{"formula": "KAs2F7", "sg": "P21/c", "xc": "r²SCAN+rVV10", "total magnetic moment per formula unit [μB]": 0.00}
{"formula": "Mg2Cu3Si", "sg": "P4132", "xc": "DFT (r2SCAN)", "total magnetic moment per formula unit [μB]": 0.00}
{"formula": "Ni5Cu3", "sg": "I4/mmm, No. 139", "xc": "DFT (PBE)", "remark": "another spin order may be lower", "total magnetic moment per formula unit [μB]": 1.87}
{"formula": "RuTiCa2O6", "sg": "I4/m, No. 87", "xc": "hybrid DFT (HSE06)", "remark": "another spin order may be lower", "total magnetic moment per formula unit [μB]": 2.0}